DFT results

the barium gold selenide BaAu₂Se₂ (I4₁/amd) was studied in r2SCAN+rVV10, where its nearest-neighbour bond length d(Au–Se) equals 2.43 Å and its nearest-neighbour bond length d(Ba–Se) equals 3.25 Å.
Within r²SCAN, CsIrTeO₆ (Imma) is found to have a nearest-neighbour bond length d(Ir–O) of 1.90 Å, a nearest-neighbour bond length d(Te–O) of 1.92 Å and a nearest-neighbour bond length d(Cs–O) of 3.06 Å.
Within r²SCAN, the rubidium nickel zirconium selenide Rb₂Ni₂ZrSe₄ (P1̄) is found to have a nearest-neighbour bond length d(Ni–Se) of 2.38 Å, a nearest-neighbour bond length d(Zr–Se) of 2.71 Å and a nearest-neighbour bond length d(Rb–Se) of 3.34 Å.
Within r²SCAN, WIr7 (Fm-3m) is found to have a closest Ir–Ir contact distance of 2.73 Å and a nearest-neighbour bond length d(W–Ir) of 2.73 Å.
Within r2SCAN+rVV10, C₁₃H₁₇NO₃SSe₂ (P1̄) is found to have a nearest-neighbour bond length d(H–O) of 0.98 Å, a nearest-neighbour bond length d(H–N) of 1.02 Å, a nearest-neighbour bond length d(C–H) of 1.08 Å, a closest C–C contact distance of 1.38 Å, a nearest-neighbour bond length d(O–S) of 1.44 Å and a nearest-neighbour bond length d(C–Se) of 1.98 Å.
Within r2SCAN+rVV10, C₁₄H₁₇NO₂ (P2₁) is found to have a nearest-neighbour bond length d(H–O) of 0.98 Å, a nearest-neighbour bond length d(C–H) of 1.08 Å, a nearest-neighbour bond length d(C–O) of 1.24 Å, a nearest-neighbour bond length d(C–N) of 1.35 Å and a closest C–C contact distance of 1.39 Å.
Within r2SCAN+U, MnCmGe2O7 (Cmme) is found to have a nearest-neighbour bond length d(Ge–O) of 1.73 Å, a nearest-neighbour bond length d(Mn–O) of 1.92 Å and a closest curium–oxygen separation of 2.42 Å.
Sn2GeBr6 (P-3m1) was studied in r2SCAN+rVV10, where its nearest-neighbour bond length d(Ge–Br) equals 2.85 Å and its nearest-neighbour bond length d(Sn–Br) equals 2.98 Å.
Within r²SCAN, Zn4B2S6O25 (P-3) is found to have a nearest-neighbour bond length d(B–O) of 1.35 Å, a nearest-neighbour bond length d(S–O) of 1.45 Å and a nearest-neighbour bond length d(Zn–O) of 2.01 Å.
the potassium magnesium gold sulfide K₂MgAu₄S₄ (Ibam) was studied in r²SCAN, where its nearest-neighbour bond length d(Au–S) equals 2.31 Å, its nearest-neighbour bond length d(Mg–S) equals 2.52 Å and its nearest-neighbour bond length d(K–S) equals 3.29 Å.
Within r²SCAN, La5Sn13 (Immm) is found to have a closest Sn–Sn contact distance of 2.87 Å and a nearest-neighbour bond length d(La–Sn) of 3.19 Å.
ScMg₂Rh₃ intermetallic (P3̄m1) was studied in r²SCAN, where its nearest-neighbour bond length d(Mg–Rh) equals 2.66 Å and its nearest-neighbour bond length d(Sc–Rh) equals 2.70 Å.
Within r2SCAN+U, the thallium barium molybdenum fluoride TlBaMoF₆ (P3̄1c) is found to have a nearest-neighbour bond length d(Mo–F) of 2.07 Å, a nearest-neighbour bond length d(Ba–F) of 2.67 Å and a nearest-neighbour bond length d(Tl–F) of 2.72 Å.
Within r²SCAN, the potassium strontium beryllium chloride K₂SrBe₂Cl₈ (R3̄m) is found to have a nearest-neighbour bond length d(Be–Cl) of 1.99 Å, a nearest-neighbour bond length d(K–Cl) of 2.97 Å and a nearest-neighbour bond length d(Sr–Cl) of 3.07 Å.
the rubidium thallium molybdenum oxide RbTlMo₂O₈ (P3̄m1) was studied in r²SCAN, where its nearest-neighbour bond length d(Mo–O) equals 1.72 Å, its nearest-neighbour bond length d(Tl–O) equals 2.21 Å and its nearest-neighbour bond length d(Rb–O) equals 3.00 Å.
Sc₂Te₅O₁₃ (P1̄) was studied in r2SCAN+rVV10, where its nearest-neighbour bond length d(Te–O) equals 1.88 Å and its nearest-neighbour bond length d(Sc–O) equals 2.02 Å.
ordered Hf₀.₅Ti₀.₅Ag (P4mm) was studied in r²SCAN, where its nearest-neighbour bond length d(Ti–Ag) equals 2.80 Å, its closest Ag–Ag contact distance equals 2.84 Å and its nearest-neighbour bond length d(Hf–Ag) equals 2.90 Å.
Li2ZnSe2 (P3m1) was studied in r2SCAN+rVV10, where its nearest-neighbour bond length d(Li–Se) equals 2.45 Å and its nearest-neighbour bond length d(Zn–Se) equals 2.46 Å.
Within r2SCAN+U+rVV10, VOBrCl (C2) is found to have a nearest-neighbour bond length d(V–O) of 1.63 Å, a nearest-neighbour bond length d(V–Cl) of 2.39 Å and a nearest-neighbour bond length d(V–Br) of 2.53 Å.
Pd₆Al₅ intermetallic (Immm) was studied in r²SCAN, where its nearest-neighbour bond length d(Pd–Al) equals 2.56 Å.
Ba₂Pd₃Ga₅ intermetallic (Ibam) was studied in r²SCAN, where its nearest-neighbour bond length d(Pd–Ga) equals 2.57 Å and its nearest-neighbour bond length d(Ba–Pd) equals 3.34 Å.
Sc₂IrPd intermetallic (P4/mmm) was studied in r²SCAN, where its nearest-neighbour bond length d(Sc–Ir) equals 2.79 Å and its nearest-neighbour bond length d(Sc–Pd) equals 2.85 Å.
the thallium titanium chloride TlTi₂Cl₆ (C2/m) was studied in r2SCAN+U+rVV10, where its nearest-neighbour bond length d(Ti–Cl) equals 2.46 Å and its nearest-neighbour bond length d(Tl–Cl) equals 3.13 Å.
Within r²SCAN, the barium calcium zirconium oxide BaCa₂Zr₂O₇ (Imm2) is found to have a nearest-neighbour bond length d(Zr–O) of 2.04 Å, a nearest-neighbour bond length d(Ca–O) of 2.23 Å and a nearest-neighbour bond length d(Ba–O) of 2.93 Å.